Simulation summary

Compound; Symmetry; Case; Functional; Remark; Static dielectric constant; experiment
monoclinic K3Co(CN)6; -; -; r²SCAN; -; 5; K3Co(CN)6 (monoclinic, P21/c): static permittivity 5 (single crystal, doped with 0.5% Cr)
trigonal BaSrCd2O2S2; No. 156; -; GGA-PBEsol; -; 11; -
orthorhombic Na3IrH6; No. 62; -; r²SCAN; -; 8; -
KLiZnTe2; P3m1; -; LDA+U; doubtful; 10; -
monoclinic magnesium fluoroborate; No. 12; -; r2SCAN and r2SCAN+rVV10; -; 4; -
rhombohedral Cd2YSbO6; No. 146; -; r²SCAN; -; 15; -
NiAs-type magnesium telluride; -; (0001) in-plane biaxial strain of +1.5%, no out-of-plane cell relaxation; r²SCAN; -; 20; unstrained MgTe (β, wurtzite, P63mc): static permittivity 6.1
trigonal ScAl2F9; No. 164; -; r²SCAN; -; 5; -
Ba3ZnNb2O9; P-3m1; -; r²SCAN; -; 52; Ba3ZnNb2O9 (perovskite): static permittivity 41 (ceramic, 9.5 GHz, annealed in N2)
SrBi2O6; P-31m; -; SG4; -; 12; -
MnInF3; P-1; -; r2SCAN+U+rVV10 and HSE06; -; 13; -
PdGeO4; C2/m; -; r2SCAN and r2SCAN+rVV10; -; 11; -